compound  space group  functional  spin moment per La atom [μ_B]
La5Ge3  P63/mcm  BLYP  0.00